{"compound": "AlZn2O2N", "space_group": "Cmc21, No. 36", "method": "a search for surface states (r2SCAN)", "remark": "may differ on a face or cut of like energy", "calculated semilocal surface band gap [eV]": 1.71}